Q: What does DFT-r2SCAN give for amorphous Mo60Y24Ti16 (remark: a learned potential made the glass)?
A: The resistivity ρ at 300 K (Kubo-Greenwood) is 150 μΩ cm.